DFT results

## (100) monoclinic W₂YLiO₈ surface (P2/c, No. 13), outermost layer half a layer of Li, subsurface O
DFT (r2SCAN) results
vertical relaxation of surface lithium (negative towards the centre of the slab): -0.55 Å

## α-quartz SiO₂, Fᵢ–Mg_Si complex
DFT (r2SCAN) results
remark: Mg_Si–F_i(+2) can rearrange into a lower defect; the host may rearrange around Mg_Si–F_i(+2); Mg_Si–F_i can rearrange into a lower defect; the host may rearrange around Mg_Si(+1); a lower state of Mg_Si(+1) may be missing; F_i(+1) can rearrange into a lower defect; F_i can rearrange into a lower defect
binding energy (Mg_Si (q = +1) + Fᵢ (q = +1) ⇌ (Mg_Si–Fᵢ) (q = +2), energy released on pairing): 1.04 eV

## KFePuSe3 (P21/m)
r2SCAN+rVV10 results
maximum local spin magnetic moment μ_spin within a sphere: 4.73 μB

## Ba2SiS4 (Pnma)
PBEsol, at the ground state's structure results
estimated EC − E_5d(Ce³⁺): 1.12 eV